Simulation summary

## Ag3PTe4(100) surface in Pmn2_1, No. 31, 4.3 Å film
r2SCAN results
valence band maximum below the vacuum level: 4.8 eV

## RuAl(110) on top of NbC(110)
r2SCAN+rVV10 results
interface separation energy: 4.14 J m⁻²
min(W_sep, 2γ_metal): 4.14 J m⁻²
equilibrium contact angle: 57.7 deg
separation between the metal and substrate slabs: 1.82 angstrom